Within PBEsol, Ag2Pd2SnSb (P4mm) is found to have a softest optical mode frequency at q = 0 (negative if unstable) of 53.05 cm-1.

Within HSE06, LaScNi2Sn2 (P-3m1, #164) (at 1 GPa) is found to have a softest optical mode frequency at q = 0 (negative if unstable) of 94.02 cm-1.

ScTiNb2Si2 (Ima2) was studied in SevenNet-0 (machine-learned potential) (remark: doubtful: it relaxed to a cell whose proportions differ from the given one's by over 8%), where its softest optical mode frequency at q = 0 (negative if unstable) equals 66.10 cm-1.

Within PBEsol, rhombohedral BaBiO3 (R-3) (+2.25% biaxial strain in the (11-20) plane, other dimensions held) (remark: doubtful: the cells may differ in a second way, such as a distortion that only some of them made, so their differences needn't come from the stated change) is found to have a softest optical mode frequency at q = 0 (negative if unstable) of 47.94 cm-1.

Ti3NbNi2 (Fmm2) was studied in PET-OMat-S (machine-learned potential), where its softest optical mode frequency at q = 0 (negative if unstable) equals 120.0 cm-1.

SrCa2S3 (P-3m1) was studied in PBEsol, where its softest optical mode frequency at q = 0 (negative if unstable) equals 105.7 cm-1, its relative permittivity εr (electronic contribution, averaged over directions) equals 5.100, its direction-averaged n(0) equals 2.258 and its birefringence (ne − no) equals 0.004.

CaMg2P2 (P-3m1, #164) (-3.6% uniaxial strain along [0001], other dimensions held) was studied in PET-OMat-S (machine-learned potential), where its softest optical mode frequency at q = 0 (negative if unstable) equals 165.8 cm-1.

Within r2SCAN, 6H-SiC is found to have a softest optical mode frequency at q = 0 (negative if unstable) of 147.4 cm-1, a direction-averaged lattice contribution to the thermal conductivity at 300 K of 356.5 W m-1 K-1, a lattice thermal conductivity perpendicular to the c axis at 300 K of 404.1 W m-1 K-1, a lattice thermal conductivity κL along c at 300 K of 261.3 W m-1 K-1 and a κl,avg (300 K, no isotope scattering) of 402.4 W m-1 K-1. In experiments on it, the thermal conductivity is 5 W/(cm K) (6H, 300 K), the thermal conductivity is 4.9 W/(cm K) (6H, in the basal plane, 298 K) and the thermal conductivity is 273 W/(m K) (6H, single crystal, along c, 300 K, semi-insulating).

Within r2SCAN, anatase HfO2 (-1% uniaxial strain along [001]) is found to have a softest optical mode frequency at q = 0 (negative if unstable) of 120.2 cm-1, a direction-averaged lattice contribution to the thermal conductivity at 300 K of 19.62 W m-1 K-1, a lattice thermal conductivity perpendicular to the c axis at 300 K of 23.98 W m-1 K-1, a lattice thermal conductivity κL along c at 300 K of 10.90 W m-1 K-1 and a κl,avg (300 K, no isotope scattering) of 19.71 W m-1 K-1. In experiments on unstrained HfO2 (monoclinic, P21/c), the thermal conductivity is 1.14 W/(m K). In experiments on unstrained HfO2 (phase not stated), the thermal conductivity is 1.7 W/(m K) and the thermal conductivity is 1.1 W/(m K) (298 K).

Within r2SCAN, TiNi5P (P4/mmm, #123) is found to have a softest optical mode frequency at q = 0 (negative if unstable) of 159.2 cm-1.

SeICl (P1) was studied in SevenNet-l3i5+D3(BJ) (machine-learned potential), where its softest optical mode frequency at q = 0 (negative if unstable) equals 31.29 cm-1.

Within MACE-MPA-0 (machine-learned potential), Cu2CdGeSe2Te2 (C2) is found to have a softest optical mode frequency at q = 0 (negative if unstable) of 45.47 cm-1.

MgYAuGa (F-43m, #216) was studied in PBEsol, where its softest optical mode frequency at q = 0 (negative if unstable) equals 87.34 cm-1.

Within PET-OMAD-S (machine-learned potential), Zr3CN2 (Cm, #8) is found to have a softest optical mode frequency at q = 0 (negative if unstable) of 150.1 cm-1.

Fe3MgSn2 (P6/mmm, #191) was studied in HSE12s (remark: doubtful), where its softest optical mode frequency at q = 0 (negative if unstable) equals -82.35 cm-1.

half-Heusler HfPtGe (F-43m) (at 5 GPa) was studied in PBEsol, where its softest optical mode frequency at q = 0 (negative if unstable) equals 182.6 cm-1, its direction-averaged lattice contribution to the thermal conductivity at 300 K equals 21.53 W m-1 K-1 and its κl,avg (300 K, no isotope scattering) equals 22.15 W m-1 K-1.

Within PBEsol, KRbLi2ZrTe4 (P2, #3) is found to have a softest optical mode frequency at q = 0 (negative if unstable) of 30.68 cm-1.

Rb2Mg2PSb (P4mm, #99) was studied in r2SCAN, where its softest optical mode frequency at q = 0 (negative if unstable) equals 63.74 cm-1, its direction-averaged lattice contribution to the thermal conductivity at 300 K equals 2.326 W m-1 K-1, its lattice thermal conductivity perpendicular to the c axis at 300 K equals 3.046 W m-1 K-1, its lattice thermal conductivity κL along c at 300 K equals 0.885 W m-1 K-1 and its κl,avg (300 K, no isotope scattering) equals 2.361 W m-1 K-1.

Within PBEsol, Sc3NiGa3Ge2 (P-62m, #189) is found to have a softest optical mode frequency at q = 0 (negative if unstable) of 117.6 cm-1, an ab-plane electron-phonon resistivity at 300 K of 32.77 micro-ohm cm, a phonon-limited electrical resistivity ρc at 300 K of 49.76 micro-ohm cm, an electron-phonon coupling constant λ of 0.342 and an average distance an electron travels between collisions at 300 K of 5.753 nm.

Within SevenNet-l3i5+D3(BJ) (machine-learned potential), KNa2As (Fm-3m, #225) is found to have a softest optical mode frequency at q = 0 (negative if unstable) of 106.1 cm-1.

Within PBEsol, CuHgTlTe3 (Cm, #8) is found to have a softest optical mode frequency at q = 0 (negative if unstable) of 26.56 cm-1, a direction-averaged lattice contribution to the thermal conductivity at 300 K of 2.251 W m-1 K-1 and a κl,avg (300 K, no isotope scattering) of 2.259 W m-1 K-1.

Within PBEsol, Cd3ZnSe2Te2 (Amm2) is found to have a softest optical mode frequency at q = 0 (negative if unstable) of 29.89 cm-1.

Within LDA, CsRbK2OI2 (I4mm, #107) is found to have a softest optical mode frequency at q = 0 (negative if unstable) of 35.73 cm-1.

TaCu5 (P4/mmm) was studied in PET-MAD-S 1.6 (machine-learned potential) (remark: doubtful: it relaxed to a cell whose proportions differ from the given one's by over 8%), where its softest optical mode frequency at q = 0 (negative if unstable) equals 93.93 cm-1.

Within LDA, MgLaCuP2 (P3m1, #156) is found to have a softest optical mode frequency at q = 0 (negative if unstable) of 106.4 cm-1.

Within PBEsol, Ba2ScSbO6 (Fm-3m, #225) (+1.5% biaxial strain in the (001) plane) is found to have a softest optical mode frequency at q = 0 (negative if unstable) of 90.89 cm-1, a relative permittivity εr (electronic contribution, averaged over directions) of 4.624, a direction-averaged n(0) of 2.150 and a birefringence (ne − no) of 0.006.

Within MACE-MPA-0 (machine-learned potential), Si4GeSn3 (Pmm2, #25) is found to have a softest optical mode frequency at q = 0 (negative if unstable) of 63.64 cm-1.

MoRh (P-6m2, #187) was studied in PET-MAD-S 1.6 (machine-learned potential), where its softest optical mode frequency at q = 0 (negative if unstable) equals 156.1 cm-1.

CaSc2ZrO6 (R3, #146) (at 7.5 GPa) was studied in r2SCAN+D3(BJ), where its softest optical mode frequency at q = 0 (negative if unstable) equals 190.5 cm-1, its relative permittivity εr (electronic contribution, averaged over directions) equals 4.207, its direction-averaged n(0) equals 2.051 and its birefringence (ne − no) equals -0.076.

Within MACE-MPA-0 (machine-learned potential), Ti4ZrN4 (I4/m) (-3% biaxial strain in the (001) plane) is found to have a softest optical mode frequency at q = 0 (negative if unstable) of 162.3 cm-1.

Within WC, NaRhCl6 (R-3, #148) is found to have a softest optical mode frequency at q = 0 (negative if unstable) of 86.13 cm-1.

Within AM05, beta-BeO is found to have a softest optical mode frequency at q = 0 (negative if unstable) of 182.6 cm-1, a relative permittivity εr (electronic contribution, averaged over directions) of 3.029, a direction-averaged n(0) of 1.740 and a birefringence (ne − no) of -0.015. Experimentally, BeO (alpha, P63mc) has an electronic permittivity of 3 (300 K, approximate). Experimentally, BeO (bromellite (wurtzite type), P63mc) has a refractive index of 1.719 (at 589 nm). Experimentally, BeO (bromellite, P63mc) has a size of the birefringence of 0.015 (at 589 nm).